Computed values

| compound | space group | case | theory | result |
|---|---|---|---|---|
| V2CoNi2Si4 | P3m1, No. 156 | - | DFT (PBEsol) | D(E) averaged from about 0.2 eV below to about 0.2 eV above EF 0.586 states/eV per atom; electron spin polarization in an energy window around EF 52.84 %; arithmetic mean of the Voigt and Reuss shear moduli 67.19 GPa; VRH Young's modulus 179.1 GPa; C11 258.2 GPa; C12 144.8 GPa |
| Ba2Pt3AuSn4 | P-4m2 | - | r2SCAN+D3(BJ)+SOC | D(E) averaged from about 0.2 eV below to about 0.2 eV above EF 0.448 states/eV per atom |
| HfNbC | Fmmm, No. 69 | - | DFT (r2SCAN) | D(E) averaged from about 0.2 eV below to about 0.2 eV above EF 0.456 states/eV per atom; ħω_p (directional average) 4.830 eV; (ρλ)_avg over directions 11.67 10⁻¹⁶ Ω m² |
| Nb2V3Mo | R-3m, No. 166 | using the Nb2Cr3Mo cell parameters | DFT (r2SCAN) | D(E) averaged from about 0.2 eV below to about 0.2 eV above EF 0.650 states/eV per atom |
| Nb4W2CoAg | R-3m, No. 166 | using the Nb4W2CoCu cell parameters | hybrid DFT (HSE06) | D(E) averaged from about 0.2 eV below to about 0.2 eV above EF 0.487 states/eV per atom; electron spin polarization in an energy window around EF 14.77 %; maximum atom-resolved spin moment 1.909 Bohr magnetons |
| HfZr4Cu | P4/mmm | on the lattice of HfZr4Ag | LAK | D(E) averaged from about 0.2 eV below to about 0.2 eV above EF 1.026 states/eV per atom |
| Zr2W2N3 | C2/m, No. 12 | [100] axis strained uniaxially by -0.8% | HISS | D(E) averaged from about 0.2 eV below to about 0.2 eV above EF 0.169 states/eV per atom; strain energy per atom 0.846 meV/atom; σ_uniaxial (tensile > 0) -2.922 GPa |
| W2CoNiSi2 | R-3m, No. 166 | - | hybrid DFT (HSE06) | D(E) averaged from about 0.2 eV below to about 0.2 eV above EF 0.536 states/eV per atom |
| Mn2Fe2Co3 | R3m | - | DFT (PBEsol) | D(E) averaged from about 0.2 eV below to about 0.2 eV above EF 1.274 states/eV per atom; electron spin polarization in an energy window around EF -15.30 %; maximum atom-resolved spin moment 2.172 Bohr magnetons |
| TiBiTe2 | P-6m2, No. 187 | - | LDA (VWN) | D(E) averaged from about 0.2 eV below to about 0.2 eV above EF 0.801 states/eV per atom; average vF 3.562 10⁵ m/s; maximum atom-resolved spin moment 0.001 Bohr magnetons |
| tetragonal TaRu | - | - | DFT (LDA) | D(E) averaged from about 0.2 eV below to about 0.2 eV above EF 0.998 states/eV per atom; average vF 5.032 10⁵ m/s |
| CaZn2Si2 | I4/mmm, No. 139 | - | hybrid DFT (HSE06) | D(E) averaged from about 0.2 eV below to about 0.2 eV above EF 0.156 states/eV per atom |
| Zr2NiRu | Pmc21, No. 26 | - | hybrid DFT (HSE06) | D(E) averaged from about 0.2 eV below to about 0.2 eV above EF 0.307 states/eV per atom |
| Sn5GePb4 | Cm, No. 8 | - | DFT (PBEsol) | D(E) averaged from about 0.2 eV below to about 0.2 eV above EF 0.176 states/eV per atom |
| V5Ru2Fe | I4/mmm, No. 139 | (100) facet, 8.3 Å thick layer | DFT (PBEsol) | D(E) averaged from about 0.2 eV below to about 0.2 eV above EF 1.075 states/eV per atom |
| TaSiSb | P4/nmm | - | DFT (r2SCAN) | D(E) averaged from about 0.2 eV below to about 0.2 eV above EF 0.203 states/eV per atom; ħω_p (directional average) 2.473 eV; ab-plane unscreened plasma frequency 2.527 eV; unscreened plasma frequency along c 2.358 eV; (ρλ)_avg over directions 41.65 10⁻¹⁶ Ω m²; product of resistivity and electron mean free path in the ab plane 38.68 10⁻¹⁶ Ω m² |